Calculated properties

Pt3S2 (R-3m, no. 166); r2SCAN+rVV10; ωp,mid/ωp,max (principal values): 1; flat-surface solar absorptance: 45 %; visible light transmission (VLT) at 10 nm film thickness: 45 %; localized surface plasmon resonance quality factor −ε1/ε2 at 633 nm: 0.61; reflectance R at λ = 633 nm: 55 %; variation of reflectance R with polarisation at 633 nm: 45 points